DFT results

When the (010) surface of Ga4PAs3 (space group Cm) (4.0 Å film) is calculated with HSE06@PBE, the surface electron affinity χ is 3.46 eV.

When KH (space group Fm-3m) is calculated with HSE06@PBE, the computed VBM–CBM gap is 4.51 eV.

Experimentally, Zn2TiO4 (cubic inverse spinel, Fd-3m) has an optical gap of 3.44 eV (direct Tauc plot, phase assigned within multiphase powder, diffuse reflectance Tauc plot). When Zn2TiO4 (space group Imma) is calculated with DFT-PBE, the computed VBM–CBM gap is 1.51 eV.

We ran DFT-HSE06 on GaTeBr (space group Pnnm) and found that its computed lowest direct bandgap is 2.92 eV.